First-principles data

When SrAlIO6 (space group P-31c) is calculated with r2SCAN meta-GGA, the √⟨u_c²⟩ of Sr at 298 K is 0.072 angstrom, the rms displacement of Sr perpendicular to c at 298 K is 0.090 angstrom, the √⟨u_c²⟩ of Al at 298 K is 0.083 angstrom, the rms displacement of Al perpendicular to c at 298 K is 0.065 angstrom, the √⟨u_c²⟩ of I at 298 K is 0.069 angstrom and the rms displacement of I perpendicular to c at 298 K is 0.056 angstrom. We ran r2SCAN meta-GGA on titanium niobium carbide (Ti3Nb2C4) (space group C2/m) and found that its u_rms(Ti) along a at 298 K is 0.051 angstrom, its root mean square displacement (RMSD) of Ti along the crystallographic b axis at 298 K is 0.053 angstrom, its √⟨u_c²⟩ of Ti at 298 K is 0.051 angstrom, its u_rms(Nb) along a at 298 K is 0.052 angstrom, its root mean square displacement (RMSD) of Nb along the crystallographic b axis at 298 K is 0.050 angstrom and its √⟨u_c²⟩ of Nb at 298 K is 0.051 angstrom. We ran r2SCAN meta-GGA on copper cadmium fluoride (CuCdF4) (space group I4/mcm) and found that its √⟨u_c²⟩ of Cu at 298 K is 0.079 angstrom, its rms displacement of Cu perpendicular to c at 298 K is 0.096 angstrom, its √⟨u_c²⟩ of Cd at 298 K is 0.086 angstrom, its rms displacement of Cd perpendicular to c at 298 K is 0.082 angstrom, its √⟨u_c²⟩ of F at 298 K is 0.115 angstrom and its rms displacement of F perpendicular to c at 298 K is 0.109 angstrom. When Mn2SrAsP (space group I4mm) is calculated with r2SCAN meta-GGA, the √⟨u_c²⟩ of Sr at 298 K is 0.120 angstrom, the rms displacement of Sr perpendicular to c at 298 K is 0.115 angstrom, the √⟨u_c²⟩ of Mn at 298 K is 0.105 angstrom, the rms displacement of Mn perpendicular to c at 298 K is 0.089 angstrom, the √⟨u_c²⟩ of As at 298 K is 0.093 angstrom and the rms displacement of As perpendicular to c at 298 K is 0.094 angstrom. We ran r2SCAN meta-GGA on NaHoP2O7 (space group P21/c) and found that its u_rms(P) along a at 298 K is 0.084 angstrom, its root mean square displacement (RMSD) of P along the crystallographic b axis at 298 K is 0.081 angstrom, its √⟨u_c²⟩ of P at 298 K is 0.081 angstrom, its u_rms(O) along a at 298 K is 0.115 angstrom, its root mean square displacement (RMSD) of O along the crystallographic b axis at 298 K is 0.116 angstrom and its √⟨u_c²⟩ of O at 298 K is 0.107 angstrom. We ran r2SCAN meta-GGA on strontium magnesium ruthenium oxide (Sr10MgRu4O20) (space group I4/m) and found that its √⟨u_c²⟩ of Sr at 298 K is 0.068 angstrom, its rms displacement of Sr perpendicular to c at 298 K is 0.085 angstrom, its √⟨u_c²⟩ of Mg at 298 K is 0.078 angstrom, its rms displacement of Mg perpendicular to c at 298 K is 0.062 angstrom, its √⟨u_c²⟩ of Ru at 298 K is 0.058 angstrom and its rms displacement of Ru perpendicular to c at 298 K is 0.051 angstrom. We ran r2SCAN meta-GGA on intermetallic LaCoAl4 (space group Pmma) and found that its u_rms(Al) along a at 298 K is 0.078 angstrom, its root mean square displacement (RMSD) of Al along the crystallographic b axis at 298 K is 0.079 angstrom and its √⟨u_c²⟩ of Al at 298 K is 0.084 angstrom. We ran r2SCAN meta-GGA on Bi2P4O13 (space group C2/c) and found that its u_rms(Bi) along a at 298 K is 0.087 angstrom, its root mean square displacement (RMSD) of Bi along the crystallographic b axis at 298 K is 0.087 angstrom, its √⟨u_c²⟩ of Bi at 298 K is 0.085 angstrom, its u_rms(P) along a at 298 K is 0.081 angstrom, its root mean square displacement (RMSD) of P along the crystallographic b axis at 298 K is 0.080 angstrom and its √⟨u_c²⟩ of P at 298 K is 0.078 angstrom. We ran r2SCAN meta-GGA on RuLa2Ba4SbO12 (space group C2/m) and found that its u_rms(O) along a at 298 K is 0.111 angstrom, its root mean square displacement (RMSD) of O along the crystallographic b axis at 298 K is 0.122 angstrom and its √⟨u_c²⟩ of O at 298 K is 0.111 angstrom. We ran r2SCAN meta-GGA on BiAl2SbO8 (space group Cmmm) and found that its u_rms(Bi) along a at 298 K is 0.048 angstrom, its root mean square displacement (RMSD) of Bi along the crystallographic b axis at 298 K is 0.064 angstrom, its √⟨u_c²⟩ of Bi at 298 K is 0.043 angstrom, its u_rms(Al) along a at 298 K is 0.062 angstrom, its root mean square displacement (RMSD) of Al along the crystallographic b axis at 298 K is 0.059 angstrom and its √⟨u_c²⟩ of Al at 298 K is 0.060 angstrom. We ran r2SCAN meta-GGA on hafnium zirconium oxide (Hf7ZrO16) (space group P-1) and found that its u_rms(Hf) along a at 298 K is 0.051 angstrom, its root mean square displacement (RMSD) of Hf along the crystallographic b axis at 298 K is 0.051 angstrom, its √⟨u_c²⟩ of Hf at 298 K is 0.052 angstrom, its u_rms(Zr) along a at 298 K is 0.053 angstrom, its root mean square displacement (RMSD) of Zr along the crystallographic b axis at 298 K is 0.052 angstrom and its √⟨u_c²⟩ of Zr at 298 K is 0.053 angstrom. When NiTiF6 (space group R-3) is calculated with r²SCAN+U, the √⟨u_c²⟩ of Ni at 298 K is 0.078 angstrom, the rms displacement of Ni perpendicular to c at 298 K is 0.082 angstrom, the √⟨u_c²⟩ of Ti at 298 K is 0.073 angstrom, the rms displacement of Ti perpendicular to c at 298 K is 0.078 angstrom, the √⟨u_c²⟩ of F at 298 K is 0.113 angstrom and the rms displacement of F perpendicular to c at 298 K is 0.111 angstrom. When MnMgGe2O6 (space group C2/c) is calculated with r²SCAN+U, the u_rms(Mg) along a at 298 K is 0.078 angstrom, the root mean square displacement (RMSD) of Mg along the crystallographic b axis at 298 K is 0.075 angstrom, the √⟨u_c²⟩ of Mg at 298 K is 0.071 angstrom, the u_rms(Mn) along a at 298 K is 0.088 angstrom, the root mean square displacement (RMSD) of Mn along the crystallographic b axis at 298 K is 0.081 angstrom and the √⟨u_c²⟩ of Mn at 298 K is 0.074 angstrom. When manganese chromium sulfide (Mn3CrS6) (space group R-3) is calculated with r2SCAN meta-GGA, the √⟨u_c²⟩ of Mn at 298 K is 0.100 angstrom, the rms displacement of Mn perpendicular to c at 298 K is 0.088 angstrom, the √⟨u_c²⟩ of Cr at 298 K is 0.083 angstrom, the rms displacement of Cr perpendicular to c at 298 K is 0.098 angstrom, the √⟨u_c²⟩ of S at 298 K is 0.105 angstrom and the rms displacement of S perpendicular to c at 298 K is 0.098 angstrom. When Co(NO3)2·2H2O (space group P21/c) is calculated with r²SCAN+U+rVV10, the u_rms(Co) along a at 298 K is 0.100 angstrom, the root mean square displacement (RMSD) of Co along the crystallographic b axis at 298 K is 0.103 angstrom, the √⟨u_c²⟩ of Co at 298 K is 0.104 angstrom, the u_rms(N) along a at 298 K is 0.113 angstrom, the root mean square displacement (RMSD) of N along the crystallographic b axis at 298 K is 0.107 angstrom and the √⟨u_c²⟩ of N at 298 K is 0.109 angstrom. When Sn2Zn2AsP3 (space group C2) is calculated with r2SCAN meta-GGA, the u_rms(Zn) along a at 298 K is 0.103 angstrom, the root mean square displacement (RMSD) of Zn along the crystallographic b axis at 298 K is 0.104 angstrom, the √⟨u_c²⟩ of Zn at 298 K is 0.103 angstrom, the u_rms(Sn) along a at 298 K is 0.089 angstrom, the root mean square displacement (RMSD) of Sn along the crystallographic b axis at 298 K is 0.091 angstrom and the √⟨u_c²⟩ of Sn at 298 K is 0.090 angstrom. We ran r2SCAN meta-GGA on strontium aluminum nitride (Sr3Al2N4) (space group Pnna) and found that its u_rms(Sr) along a at 298 K is 0.084 angstrom, its root mean square displacement (RMSD) of Sr along the crystallographic b axis at 298 K is 0.095 angstrom, its √⟨u_c²⟩ of Sr at 298 K is 0.090 angstrom, its u_rms(Al) along a at 298 K is 0.070 angstrom, its root mean square displacement (RMSD) of Al along the crystallographic b axis at 298 K is 0.064 angstrom and its √⟨u_c²⟩ of Al at 298 K is 0.073 angstrom. We ran r²SCAN+U on cesium calcium nickel fluoride (Cs4CaNi3F12) (space group R-3m) and found that its √⟨u_c²⟩ of F at 298 K is 0.115 angstrom and its rms displacement of F perpendicular to c at 298 K is 0.118 angstrom. We ran r2SCAN meta-GGA on intermetallic MnCo2 (space group P-3m1) and found that its √⟨u_c²⟩ of Mn at 298 K is 0.058 angstrom, its rms displacement of Mn perpendicular to c at 298 K is 0.068 angstrom, its √⟨u_c²⟩ of Co at 298 K is 0.069 angstrom and its rms displacement of Co perpendicular to c at 298 K is 0.065 angstrom. We ran r²SCAN+U on indium aluminum molybdenum oxide (In2AlMoO6) (space group R3) and found that its √⟨u_c²⟩ of In at 298 K is 0.068 angstrom, its rms displacement of In perpendicular to c at 298 K is 0.059 angstrom, its √⟨u_c²⟩ of Al at 298 K is 0.065 angstrom, its rms displacement of Al perpendicular to c at 298 K is 0.060 angstrom, its √⟨u_c²⟩ of Mo at 298 K is 0.057 angstrom and its rms displacement of Mo perpendicular to c at 298 K is 0.052 angstrom. We ran r²SCAN+U on barium calcium manganese oxide (BaCaMn2O5) (space group P4/mmm) and found that its √⟨u_c²⟩ of Ba at 298 K is 0.083 angstrom, its rms displacement of Ba perpendicular to c at 298 K is 0.068 angstrom, its √⟨u_c²⟩ of Ca at 298 K is 0.074 angstrom, its rms displacement of Ca perpendicular to c at 298 K is 0.069 angstrom, its √⟨u_c²⟩ of Mn at 298 K is 0.063 angstrom and its rms displacement of Mn perpendicular to c at 298 K is 0.054 angstrom. When Cu2AsO4Cl (space group P21/m) is calculated with r2SCAN meta-GGA, the u_rms(Cu) along a at 298 K is 0.106 angstrom, the root mean square displacement (RMSD) of Cu along the crystallographic b axis at 298 K is 0.099 angstrom, the √⟨u_c²⟩ of Cu at 298 K is 0.095 angstrom, the u_rms(As) along a at 298 K is 0.088 angstrom, the root mean square displacement (RMSD) of As along the crystallographic b axis at 298 K is 0.078 angstrom and the √⟨u_c²⟩ of As at 298 K is 0.066 angstrom. When AlMg3CaNa3F14 (space group R-3m) is calculated with r2SCAN meta-GGA, the √⟨u_c²⟩ of Na at 298 K is 0.136 angstrom, the rms displacement of Na perpendicular to c at 298 K is 0.156 angstrom, the √⟨u_c²⟩ of Ca at 298 K is 0.084 angstrom, the rms displacement of Ca perpendicular to c at 298 K is 0.096 angstrom, the √⟨u_c²⟩ of Mg at 298 K is 0.081 angstrom and the rms displacement of Mg perpendicular to c at 298 K is 0.075 angstrom. When Ba2Zn2P2O (space group C2/m) is calculated with r2SCAN meta-GGA, the u_rms(Ba) along a at 298 K is 0.094 angstrom, the root mean square displacement (RMSD) of Ba along the crystallographic b axis at 298 K is 0.099 angstrom, the √⟨u_c²⟩ of Ba at 298 K is 0.098 angstrom, the u_rms(Zn) along a at 298 K is 0.094 angstrom, the root mean square displacement (RMSD) of Zn along the crystallographic b axis at 298 K is 0.090 angstrom and the √⟨u_c²⟩ of Zn at 298 K is 0.107 angstrom. We ran r2SCAN meta-GGA on Sc3GeN (space group P4/mbm) and found that its √⟨u_c²⟩ of Sc at 298 K is 0.080 angstrom, its rms displacement of Sc perpendicular to c at 298 K is 0.084 angstrom, its √⟨u_c²⟩ of Ge at 298 K is 0.082 angstrom, its rms displacement of Ge perpendicular to c at 298 K is 0.093 angstrom, its √⟨u_c²⟩ of N at 298 K is 0.071 angstrom and its rms displacement of N perpendicular to c at 298 K is 0.068 angstrom. When barium uranium oxide (Ba2U2O7) (space group Imma) is calculated with r²SCAN+U, the u_rms(Ba) along a at 298 K is 0.088 angstrom, the root mean square displacement (RMSD) of Ba along the crystallographic b axis at 298 K is 0.105 angstrom, the √⟨u_c²⟩ of Ba at 298 K is 0.120 angstrom, the u_rms(U) along a at 298 K is 0.060 angstrom, the root mean square displacement (RMSD) of U along the crystallographic b axis at 298 K is 0.062 angstrom and the √⟨u_c²⟩ of U at 298 K is 0.064 angstrom. We ran r²SCAN+rVV10 on cesium gold sulfide (Cs4Au6S5) (space group P31m) and found that its √⟨u_c²⟩ of Cs at 298 K is 0.170 angstrom, its rms displacement of Cs perpendicular to c at 298 K is 0.186 angstrom, its √⟨u_c²⟩ of Au at 298 K is 0.173 angstrom, its rms displacement of Au perpendicular to c at 298 K is 0.157 angstrom, its √⟨u_c²⟩ of S at 298 K is 0.191 angstrom and its rms displacement of S perpendicular to c at 298 K is 0.175 angstrom. When La3ONS2 (space group C2/m) is calculated with r2SCAN meta-GGA, the u_rms(La) along a at 298 K is 0.079 angstrom, the root mean square displacement (RMSD) of La along the crystallographic b axis at 298 K is 0.074 angstrom, the √⟨u_c²⟩ of La at 298 K is 0.079 angstrom, the u_rms(O) along a at 298 K is 0.087 angstrom, the root mean square displacement (RMSD) of O along the crystallographic b axis at 298 K is 0.087 angstrom and the √⟨u_c²⟩ of O at 298 K is 0.092 angstrom. We ran r2SCAN meta-GGA on lanthanum zinc palladium oxide (La2ZnPdO6) (space group P21/c) and found that its u_rms(Pd) along a at 298 K is 0.058 angstrom, its root mean square displacement (RMSD) of Pd along the crystallographic b axis at 298 K is 0.057 angstrom, its √⟨u_c²⟩ of Pd at 298 K is 0.058 angstrom, its u_rms(O) along a at 298 K is 0.086 angstrom, its root mean square displacement (RMSD) of O along the crystallographic b axis at 298 K is 0.090 angstrom and its √⟨u_c²⟩ of O at 298 K is 0.088 angstrom. We ran r²SCAN+rVV10 on SnSCNF (space group Pnma) and found that its u_rms(N) along a at 298 K is 0.181 angstrom, its root mean square displacement (RMSD) of N along the crystallographic b axis at 298 K is 0.223 angstrom, its √⟨u_c²⟩ of N at 298 K is 0.203 angstrom, its u_rms(S) along a at 298 K is 0.161 angstrom, its root mean square displacement (RMSD) of S along the crystallographic b axis at 298 K is 0.189 angstrom and its √⟨u_c²⟩ of S at 298 K is 0.160 angstrom. We ran r2SCAN meta-GGA on nickel cobalt vanadium sulfide (NiCo4VS8) (space group R3m) and found that its √⟨u_c²⟩ of S at 298 K is 0.070 angstrom and its rms displacement of S perpendicular to c at 298 K is 0.069 angstrom. We ran r²SCAN+U on barium erbium nickel oxide (BaEr2NiO5) (space group Immm) and found that its u_rms(Ba) along a at 298 K is 0.102 angstrom, its root mean square displacement (RMSD) of Ba along the crystallographic b axis at 298 K is 0.076 angstrom, its √⟨u_c²⟩ of Ba at 298 K is 0.084 angstrom, its u_rms(Er) along a at 298 K is 0.065 angstrom, its root mean square displacement (RMSD) of Er along the crystallographic b axis at 298 K is 0.061 angstrom and its √⟨u_c²⟩ of Er at 298 K is 0.056 angstrom.